PBEsol predicts that Fe<sub>4</sub>Ni<sub>3</sub> [I4/mmm, No. 139] has a net magnetic moment of 11.32 μB/formula unit. r2SCAN gives AuGaAl [F-43m, No. 216] a magnetic moment of 0.00 μB/formula unit. r2SCAN gives Ag2FeGaF7 [Imma] a magnetic moment of 0.00 μB/formula unit. r2SCAN+U gives TlMgNpBr<sub>6</sub> [P-31c, No. 163] a total spin moment per formula unit of 4.00 μB. r2SCAN gives U2CoIr3 [P63/mmc] a total magnetic moment of 1.9 μB/formula unit. r2SCAN predicts that Rh<sub>4</sub>Zn<sub>3</sub>As [P4/mmm, No. 123] has a total spin moment of 0.00 μB per formula unit. r2SCAN gives Sr<sub>2</sub>Ru<sub>3</sub>Ga [R-3m, No. 166] (remark: the magnetic order is undecided) a magnetic moment of 2.7 μB per formula unit. MS2 gives Fe<sub>4</sub>Co<sub>8</sub>SiGe<sub>3</sub> [Pm-3m, No. 221] a magnetic moment of 23.41 μB per formula unit. r2SCAN gives NiRu<sub>2</sub>Be<sub>3</sub> [P6<sub>3</sub>/mmc, No. 194] a total magnetic moment per formula unit of 0.41 μB. r2SCAN predicts that Zr<sub>2</sub>Al [I4<sub>1</sub>/amd, No. 141] has a total spin moment per formula unit of 0.00 μB. r2SCAN predicts that BiOF [P4<sub>2</sub>/m, No. 84] has a magnetic moment of 0.00 μB/formula unit. r2SCAN gives Ca<sub>3</sub>Pd<sub>6</sub>Sb<sub>5</sub> [Pmmn, No. 59] a net magnetic moment per formula unit of 0.00 μB. r2SCAN+rVV10 gives InBi [I4/mmm, No. 139] a total spin moment per formula unit of 0.00 μB. mTASK predicts that MgMnCl<sub>6</sub> [P312, No. 149] (remark: another spin order may be lower) has a magnetic moment of 3.00 μB per formula unit. r2SCAN gives Dy<sub>3</sub>PbC [Pm-3m, No. 221] (remark: 4f moments left out) a net moment of 0.00 μB per formula unit. HSE06 predicts that Zn<sub>2</sub>Ti<sub>3</sub>O<sub>8</sub> [P4<sub>3</sub>32, No. 212] has a magnetic moment of 0.00 μB per formula unit. r2SCAN+rVV10 predicts that K<sub>3</sub>TaMn<sub>2</sub>P<sub>4</sub> [Cm, No. 8] has a net moment of 0.00 μB per formula unit. r2SCAN+U gives Co<sub>3</sub>O<sub>2</sub>F<sub>4</sub> [P2<sub>1</sub>/c, No. 14] a net moment of 0.00 μB per formula unit. r2SCAN+D4 predicts that As<sub>2</sub>Te<sub>2</sub>Se [R-3m, No. 166] has a total spin moment of 0.00 μB/formula unit. r2SCAN predicts that As12 Co4 Pr1 [Im-3, No. 204] (remark: 4f moments left out) has a net magnetic moment per formula unit of 2.93 μB. PBEsol predicts that Dy<sub>2</sub>CuAu [Fm-3m, No. 225] (remark: another spin order may be lower) has a total magnetic moment of 9.42 μB/formula unit. r2SCAN+D3 predicts that spinel MgCr<sub>2</sub>O<sub>4</sub> (remark: in its own antiferromagnetic order) has a magnetic moment of 0.00 μB/formula unit. r2SCAN+U predicts that LiInMo<sub>3</sub>O<sub>8</sub> [P3m1, No. 156] has a net moment of 0.00 μB per formula unit. PBE predicts that layered perovskite Sr<sub>2</sub>RuO<sub>4</sub> [I4/mmm, No. 139] has a magnetic moment of 0.40 μB per formula unit. PBE gives HfTiVCo<sub>9</sub> [R3m, No. 160] (remark: another spin order may be lower) a total magnetic moment of 7.4 μB per formula unit. r2SCAN+rVV10 predicts that BaBi<sub>3</sub>Po<sub>6</sub> [R-3m, No. 166] has a magnetic moment per formula unit of 0.00 μB. r2SCAN+D4 gives Sb<sub>2</sub>Se [P-3m1, No. 164] a magnetic moment per formula unit of 0.00 μB. PBE predicts that Nd2LuO4I [P4/mmm] (remark: 4f moments left out) has a net magnetic moment of 0.00 μB/formula unit. WC gives Heusler NbCo2Al [Fm-3m] a total magnetic moment per formula unit of 2.00 μB. r2SCAN gives IrCo<sub>3</sub>Si<sub>4</sub> [Pm, No. 6] (remark: another spin order may be lower) a net moment of 1.26 μB/formula unit. HSE06 gives LaNb3O6 [P63/mcm] a magnetic moment of 0.00 μB/formula unit. r2SCAN gives Ni<sub>4</sub>TiSiO<sub>8</sub> [F-43m, No. 216] (remark: another spin order may be lower) a magnetic moment of 7.99 μB per formula unit.